| crystal | space group | functional | result |
|---|---|---|---|
| NiAs-type PtSn | P6₃/mmc | RPBE | volume of the conventional unit cell 85.28 Å³; number of formula units Z 2 |
| HfVZn₂ | R3m | r2SCAN meta-GGA | volume of the conventional unit cell (hexagonal axes, 60 atoms) 937.2 Å³ |
| SmS₂ | P2₁/c | DFT (PBEsol) | volume of the conventional unit cell 243.1 Å³; number of atoms in the cell 12 |
| NaCuFeF₆ | C2 | r2SCAN meta-GGA | volume of the conventional unit cell (Z = 2) 230.4 Å³ |
| ordered Hf₁.₅Zr₀.₅SnC | P3m1 | r2SCAN meta-GGA | volume of the conventional unit cell (8 atoms) 140.1 Å³; volume per atom 17.51 Å³ |
| LaLuO₃ | R3̄c | DFT-LDA | volume of the conventional unit cell (hexagonal axes, Z = 6) 423.8 Å³ |
| Be₂SeS | I4̄2d | HSEsol | volume of the conventional unit cell 245.8 Å³; number of formula units Z 4; volume per atom 15.36 Å³ |
| Li₄Ag₃AuS₄ | C2/m | DFT (PBEsol) | volume of the conventional unit cell (Z = 2) 444.5 Å³ |
| ordered AlP₀.₂₅Sb₀.₇₅ | P4̄m2 | r²SCAN+D3(BJ)-ATM | volume of the conventional unit cell 213.4 Å³; number of atoms in the cell 8; volume per atom 26.67 Å³ |
| CoRh | Amm2 | MACE-MPA-0 (machine-learned potential) | volume of the conventional unit cell 153.2 Å³; number of atoms in the cell 12; volume per atom 12.76 Å³ |
| LiSnS₂ | R3̄m | CHGNet 0.3.0 (machine-learned potential) | volume of the conventional unit cell (hexagonal axes) 241.7 Å³; number of formula units Z 3; volume per atom 20.14 Å³ |
| TiV₃ | P4/nmm | PET-MAD-S 1.6 (machine-learned potential) | volume of the conventional unit cell (Z = 2) 115.4 Å³ |
| Zr4BN3 | Pm-3m | DFT-LDA | volume of the conventional unit cell 96.00 Å³; number of atoms in the cell 8; volume per atom 12.00 Å³ |
| RbThS₂ | R3̄m | r2SCAN meta-GGA | volume of the conventional unit cell (hexagonal axes) 344.3 Å³; number of atoms in the cell 12 |
| Na₂CdCl₄ | Cmmm | WC | volume of the conventional unit cell (Z = 2) 351.9 Å³ |
| ZrTi₂Pd₅ | I4/mmm | r²SCAN+D3(BJ) | volume of the conventional unit cell (32 atoms) 506.7 Å³; volume per atom 15.84 Å³ |